Computed values

| Crystal | Space group | Functional | Result |
|---|---|---|---|
| tetragonal IrAg<sub>6</sub> | I4/mmm | PET-OMat-S (machine-learned potential) | cell volume 240.4 Å³; number of atoms in the cell 14 |
| SrPbSe2 | P4/mmm | PET-OMat-S (machine-learned potential) | conventional cell volume 122.6 Å³; number of atoms in the cell 4 |